Calculated properties

ordered NiSe0.5S0.5 [R-3m] by r2SCAN+rVV10 → ρ_calc 6.38 g/cc, signed distance to the hull of all other phases (positive above) 52 meV/atom, cohesive energy per atom 4.28 eV atom⁻¹, density of states at the Fermi level 0.13 per eV per atom
Sc4BiAsTe2 [P2/m] by r²SCAN → Sc 3d PDOS at EF (states/eV/Sc atom) 0.93, Bi 6s PDOS at EF (states/eV/Bi atom) 0.005, Bi 6p PDOS at EF (states/eV/Bi atom) 0.081, As 4s PDOS at EF (states/eV/As atom) 0.006, As 4p PDOS at EF (states/eV/As atom) 0.047, Te 5s PDOS at EF (states/eV/Te atom) 0.004
CaNi12P6 [R-3m] by r²SCAN → CIE L* 72, a* value 3, color parameter b* 2, colour coordinate C* (CIELAB) 3
rutile SnO2 [P42/mnm], Ni on Sn's site by r2SCAN with HSE06 band edges → zero-phonon line (ZPL) for hole capture at q = -1 1.99 eV, Franck-Condon shift dFC for capture of a hole by a center of charge -1 0.65 eV, average phonon energy for hole capture in charge state -1 64 meV, lower limit of the Huang-Rhys parameter for hole capture at q = -1 10.3, classical hole capture barrier (q = -1) 0.68 eV, luminescence band maximum for radiative capture of a hole by the defect with charge -1 1.33 eV